Calculated properties

| Formula | Symmetry | System | Theory | Remark | Result |
|---|---|---|---|---|---|
| YBiO3 | C2/c | - | DFT-HSE06 | - | electronic permittivity 4.19; refractive index 2.05; birefringence 0.095; reflectance below the gap 0.118; electronic polarisability 10.1 Å³ per formula unit |
| NaTbS2 | R-3m | - | DFT-r2SCAN | 4f levels left out | energy above hull 0.0 meV/atom; density 4.47 g/cm³ |
| MnMoAl | P4/nmm | - | DFT-r2SCAN | - | calculated band gap 0.00 eV |
| Pd6AuBi3 | C2/m | - | DFT-r2SCAN | - | unscreened plasma energy of free electrons 4.03 eV; least unscreened plasma energy over polarisations 3.61 eV; plasmonic quality −ε1/ε2 at 633 nm 0.23; sunlight absorbed by an opaque piece 38 %; daylight through a 10 nm film 23 %; width of hyperbolic range 0.00 eV |
| Ca2PdAuN | P4/mmm | - | DFT-r2SCAN | - | states at Fermi level with spin-orbit coupling 0.37 per eV per atom |
| C10H8Er2N4O14S | C2/c | - | r2SCAN+rVV10 | - | hole density of states mass 4.4 m_e; effective density of valence states at 300 K 2.3e+20 per cm³; distance to the next valence band 0.00 eV |
| Ba2GaSbS5 (0 1 0) | Pnma | Ba-terminated, with S beneath | r2SCAN+rVV10 | - | tensile surface stress averaged over directions 0.0 N/m |
| Pt6CuAl | P4/mmm | - | DFT-r2SCAN | - | colour CIELAB (L*) 85; colour CIELAB (a*) -2; colour CIELAB (b*) 5; colour CIELAB (C*) 5 |
| ordered Mg0.5Zn0.5Se | Pmn21 | interstitial selenium, defect formation energy minimized over growth conditions | r2SCAN+rVV10 with HSE06 band edges | - | formation energy with Fermi level at valence band top (charge +1) 1.43 eV; formation energy with Fermi level at valence band top (charge 0) 1.89 eV; formation energy with Fermi level at valence band top (charge -1) 4.76 eV; formation energy with Fermi level at valence band top (charge -2) 7.77 eV |
| HfZrSi2O8 | P-42m | at the lattice parameters of HfZrTi2O8 | DFT-r2SCAN | - | onset of strong absorption (10 per μm) 4.987 eV; reflectance at 589 nm 16.06 %; refractive index at 589 nm 2.331; extinction coefficient at 589 nm 0.112; refractive index at 193 nm 2.793; extinction coefficient at 193 nm 0.866 |
| Rb4PbNp3O12 | Im-3m | - | DFT-r2SCAN | - | electron density of states mass 6.0 m_e; effective density of conduction states at 300 K 3.6e+20 per cm³; distance to the next conduction band of its spin 0.00 eV; hole density of states mass 47 m_e; effective density of valence states at 300 K 8.2e+21 per cm³; distance to the next valence band of its spin 0.00 eV |
| Ba11Bi9O30 | P-1 | - | DFT-r2SCAN | - | electrons per atom (filled shells, Ba 5p) 5.9; band centre from the Fermi level (filled shells, Ba 5p) -11.78 eV; electrons per atom (filled shells, Bi 6s) 1.3; band centre from the Fermi level (filled shells, Bi 6s) -9.03 eV; electrons per atom (filled shells, Bi 6p) 1.2; band centre from the Fermi level (filled shells, Bi 6p) -4.58 eV |
| PdPtAu | C2/m | - | DFT-r2SCAN | - | reflectance (450 nm) 62 %; reflectance (550 nm) 68 %; reflectance (633 nm) 72 %; reflectance (650 nm) 72 % |
| ScHfSn | P4/nmm | - | DFT-r2SCAN | - | spin polarisation of the current, negative for the minority spin 0.00 %; lowest plasma frequency of any direction 1.62 eV; highest plasma frequency of any direction 3.26 eV; resistivity times mean free path 24.2 10⁻¹⁶ Ω m²; resistivity times mean free path, along the best axis 18.3 10⁻¹⁶ Ω m²; resistivity times mean free path, along the worst axis 68.2 10⁻¹⁶ Ω m² |
| BaCuMgF7 | P21/c | - | DFT-r2SCAN | - | isochoric specific heat at 298 K 0.585 J/(g K) |
| Nd2US5 (0 0 1) | Pnma | S-terminated, with 3 S beneath | DFT-r2SCAN | - | surface energy 0.52 J/m² |
| ScRhP | Pnma | - | r2SCAN+rVV10 | - | volume 15.0 Å³ per atom |
| Pt9CuAl2 | P4/mmm | - | DFT-r2SCAN | - | states at the Fermi level per eV per atom of its element (Pt 5d) 0.90; states at the Fermi level per eV per atom of its element (Cu 3d) 0.47; states at the Fermi level per eV per atom of its element (Al 3p) 0.13 |
| Fr3Al2As3 | P21/m | - | r2SCAN+rVV10 | - | energy of formation -0.70 eV per atom |
| Ti4CO5 | C2/m | - | r2SCAN+U | - | unscreened plasma energy of free electrons 2.56 eV; least unscreened plasma energy over polarisations 1.04 eV; lowest plasmon 12.36 eV; sunlight absorbed by an opaque piece 66 %; daylight through a 10 nm film 74 %; width of hyperbolic range 0.22 eV |
| Mg6ZrO8 | Fm-3m | dysprosium on the zirconium site | r2SCAN with HSE06 band edges | further charges may be stable; The perfect crystal gains by a distortion that a defect or a carrier set off in another calculation, so it is probably unstable at 0 K, and these numbers are for the undistorted form | unpaired electrons outside 4f shells (charge 0) 1; unpaired electrons outside 4f shells (charge -1) 0.00 |
| Mg2Ir2Ge3 | C2/m | - | DFT-r2SCAN | - | calculated band gap with spin-orbit coupling 0.00 eV |
| SrNi4SbAs2 | P4/mmm | - | DFT-r2SCAN | - | electrons per atom (filled shells, As 4s) 1.7; band centre from the Fermi level (filled shells, As 4s) -11.70 eV; electrons per atom (filled shells, As 4p) 4.2; band centre from the Fermi level (filled shells, As 4p) -3.74 eV |
| TiTaTe4 | C2/m | - | r2SCAN+rVV10 | - | absorption of a small sphere in water (400 to 700 nm) 16 μm²/μm³; absorption of a small sphere in water (700 to 1350 nm) 7.7 μm²/μm³ |